crystal; system; theory; average distance from the dopant atom to the nearest neighboring atom [Å]; atomic volume change ΔΩ/Ω0 [%]
K2PtCl6-type potassium hexahydridosilicate; O substitutional on H (OH), 1 out of 24; r2SCAN; 1.650; 1.742